Computed values

NaLaAuAs in F-43m
functional: GGA-PBEsol
formation energy from the elements: -0.78 eV/atom

La2Rh4Ge3P in P-4m2, tetragonal
functional: r²SCAN
interband ε2 at 3 eV: 10
interband ε2 at 5 eV: 8.6